Computed values

Calculations on trigonal KCdInBr6 (P-31c, #163) with r2SCAN+rVV10 yield a quadrupole coupling size (Br) of 163 MHz and a highest NQR line (Br) of 90.9 MHz.